We ran r2SCAN on SrLa7Cu3ZnO16 (space group P1) and found that its electron density of states mass is 2.9 m_e, its effective density of conduction states at 300 K is 1.2e+20 per cm³, its distance to the next conduction band of its spin is 0.01 eV, its hole mass is 4.4 m_e, its hole density of states mass is 6.2 m_e and its effective density of valence states at 300 K is 3.9e+20 per cm³.
We ran r2SCAN on Sc3Mg3Rh2 (space group P-62m) and found that its field gradient Vzz (Sc) is 4.33 ×10²¹ V/m², its field gradient's asymmetry (Sc) is 0.47, its quadrupole coupling size (Sc) is 23.0 MHz, its highest NQR line (Sc) is 4.83 MHz, its field gradient Vzz (Mg) is -1.51 ×10²¹ V/m² and its field gradient's asymmetry (Mg) is 0.90.
We ran r2SCAN on erbium trihydride (ErH3) (space group Fm-3m) and found that its electrons per atom (filled shells, Er 5d) is 2.1, its band centre from the Fermi level (filled shells, Er 5d) is -5.99 eV, its electrons per atom (filled shells, H 1s) is 1.1 and its band centre from the Fermi level (filled shells, H 1s) is -6.18 eV.
When Tm2GeI2 (space group R-3m) is calculated with r2SCAN+rVV10, the electron effective mass is 0.35 m_e.
We ran r2SCAN+U on V5O12 (space group P1) and found that its switching barrier upper bound is 304 meV/atom.
We ran HISS on Nb3Ru (space group Pm-3n) and found that its density of states within about 0.2 eV of the Fermi level is 0.512 states/eV per atom.
When the (1 0 0) surface plane of potassium nickel phosphate (KNiPO4) (space group Pna21) is calculated with r2SCAN+U, the surface energy is 0.48 J/m2.
We ran r2SCAN on TiSn3S6Se2 (space group R-3m) and found that its electron effective mass is 0.56 m_e.
When ScRuP (space group Pnma) is calculated with r2SCAN, the volume is 15.0 Å³/atom.
When platinum tribromide (PtBr3) (space group R-3) is calculated with r2SCAN+rVV10, the mean Bader basin volume (Pt) is 17.8 Å³ and the mean Bader basin volume (Br) is 29.9 Å³.
When Mo4O11 (space group P1) is calculated with r2SCAN+U, the energy above hull is 4 meV/atom and the density is 3.99 g/cm³.
We ran r2SCAN on KPF6 (space group R-3) and found that its lattice constant a is 7.146 Å and its lattice constant c is 7.028 Å.